First-principles data

formula, space group, system, functional, adsorption energy of COOH by HSE06+D4 [eV]
Lu₃Hf₁₃AsTe₃₁, P3m1, (0001) facet, the study of adsorption in HSE06+D4 (starting from r²SCAN's structures), -1.09